First-principles data

At the WC level, CaIrSn [#129] (+3% biaxial strain in the (001) plane) shows a density of states within about 0.2 eV of the Fermi level of 0.639 states/eV per atom.